Calculated properties

| Formula | Space group | Functional | Result |
|---|---|---|---|
| Li6YLuSb4 | C2/m | HISS | unit cell volume 502.0 Å³; number of atoms in the cell 24 |
| SrLaZnTl | #129 | r2SCAN meta-GGA | unit cell volume 244.2 Å³; number of atoms in the cell 8 |
| trirutile-type magnesium tantalate | - | r2SCAN+SOC | unit cell volume 204.9 Å³; number of formula units Z 2 |
| Be$_{15}$Al$_{2}$Si$_{2}$C$_{11}$ | #156 | r2SCAN meta-GGA | unit cell volume (30 atoms) 232.8 Å³; volume per atom 7.760 Å³ |